DFT results

| Crystal | Symmetry | Method | Result |
|---|---|---|---|
| Y3ZrSb5 | P63/mcm, no. 193 | r2SCAN+rVV10 | maximum ρλ over the transport axes 47.2 ×10⁻¹⁶ Ω m² |
| Ca2Cu3AgAs4 | P-4m2, no. 115 | DFT-r2SCAN | maximum ρλ over the transport axes 57.7 ×10⁻¹⁶ Ω m² |
| TiAgAl2 | P4/mmm | DFT-r2SCAN | maximum ρλ over the transport axes 13.4 ×10⁻¹⁶ Ω m² |
| Zr2NiAu3Al2 | P3m1, no. 156 | DFT-r2SCAN | maximum ρλ over the transport axes 47.5 ×10⁻¹⁶ Ω m² |
| B82-Zr2Al | - | DFT-r2SCAN | maximum ρλ over the transport axes 15.4 ×10⁻¹⁶ Ω m² |
| YScMg2 | P4/mmm, no. 123 | DFT-r2SCAN | maximum ρλ over the transport axes 15.1 ×10⁻¹⁶ Ω m²; degree of spin polarization of the current -12 % |
| Hf2FeNi9 | P4/mmm, no. 123 | DFT-r2SCAN | maximum ρλ over the transport axes 53.4 ×10⁻¹⁶ Ω m²; degree of spin polarization of the current 17 % |
| Ti6MnGe2 | P-62m | DFT-r2SCAN | maximum ρλ over the transport axes 36.6 ×10⁻¹⁶ Ω m²; degree of spin polarization of the current 10 % |
| Mg8Pd2Cu | C2/m, no. 12 | DFT-r2SCAN | maximum ρλ over the transport axes 15.3 ×10⁻¹⁶ Ω m² |
| Hf2RhAu | C2/m, no. 12 | DFT-r2SCAN | maximum ρλ over the transport axes 36.0 ×10⁻¹⁶ Ω m² |
| YV2Ga4 | I4/mmm | DFT-r2SCAN | maximum ρλ over the transport axes 42.3 ×10⁻¹⁶ Ω m² |
| Sr2Au3In5 | Cmc21 | DFT-r2SCAN | maximum ρλ over the transport axes 46.1 ×10⁻¹⁶ Ω m² |
| URuGa5 | P4/mmm | DFT-r2SCAN | maximum ρλ over the transport axes 31.5 ×10⁻¹⁶ Ω m² |
| BaPd2Ge3 | Cmcm, no. 63 | DFT-r2SCAN | maximum ρλ over the transport axes 21.6 ×10⁻¹⁶ Ω m² |
| YbAuSb | P63mc | DFT-r2SCAN | maximum ρλ over the transport axes 185 ×10⁻¹⁶ Ω m² |
| Cu13Ge2 | P-1, no. 2 | DFT-r2SCAN | maximum ρλ over the transport axes 12.2 ×10⁻¹⁶ Ω m² |
| Ta3Nb4 | I4/mmm | DFT-r2SCAN | maximum ρλ over the transport axes 5.18 ×10⁻¹⁶ Ω m² |
| Ca3Cu3Zn | Cmcm, no. 63 | DFT-r2SCAN | maximum ρλ over the transport axes 36.0 ×10⁻¹⁶ Ω m² |
| CrAu8Ga2 | C2/m, no. 12 | DFT-r2SCAN | maximum ρλ over the transport axes 18.8 ×10⁻¹⁶ Ω m²; degree of spin polarization of the current 0.0 % |
| La2MgPt3P4 | P-4m2, no. 115 | DFT-r2SCAN | maximum ρλ over the transport axes 44.8 ×10⁻¹⁶ Ω m² |
| LaScZn17 | R3m | DFT-r2SCAN | maximum ρλ over the transport axes 21.4 ×10⁻¹⁶ Ω m² |
| Mg15Si | P-6m2, no. 187 | DFT-r2SCAN | maximum ρλ over the transport axes 15.6 ×10⁻¹⁶ Ω m² |
| YFeAl11 | C2/m, no. 12 | DFT-r2SCAN | maximum ρλ over the transport axes 25.6 ×10⁻¹⁶ Ω m² |
| hP16-WB3 | P63/mmc | DFT-r2SCAN | maximum ρλ over the transport axes 53.3 ×10⁻¹⁶ Ω m² |